Calculated properties

[DFT-PBEsol] ScAlO₃ in R3c: mean electronic relative permittivity = 4.229, long-wavelength refractive index (mean over directions) = 2.057, birefringence (extraordinary less ordinary index) = -0.063
[DFT-PBEsol] Li2Nb2Se3S in P3m1 (remark: doubtful): mean electronic relative permittivity = 12.96, long-wavelength refractive index (mean over directions) = 3.600
[DFT-PBEsol] Cd7S6Se in R3m (remark: doubtful): mean electronic relative permittivity = 6.699, mean lattice thermal conductivity at 300 K = 7.908 W/(m K), lattice thermal conductivity across the c axis at 300 K = 8.109 W/(m K), lattice thermal conductivity along the c axis at 300 K = 7.507 W/(m K), mean lattice thermal conductivity at 300 K with a single isotope of each element = 8.174 W/(m K), long-wavelength refractive index (mean over directions) = 2.588
[DFT-PBEsol] Na₂TeO₄ in Cmcm: mean electronic relative permittivity = 2.811, long-wavelength refractive index (mean over directions) = 1.677
[DFT-r2SCAN] CsYIn₂Br₆ in R3: mean electronic relative permittivity = 3.465, long-wavelength refractive index (mean over directions) = 1.861
[DFT-PBEsol] BaCuAgO2 in C2/c: mean electronic relative permittivity = 6.270, long-wavelength refractive index (mean over directions) = 2.504
[HLE16] Mg2AgGaS4 in I-42m: mean electronic relative permittivity = 3.868, long-wavelength refractive index (mean over directions) = 1.967, birefringence (extraordinary less ordinary index) = -0.033
[DFT-r2SCAN] MgSnPbTe₃ in Imm2 (remark: doubtful): mean electronic relative permittivity = 19.46, long-wavelength refractive index (mean over directions) = 4.411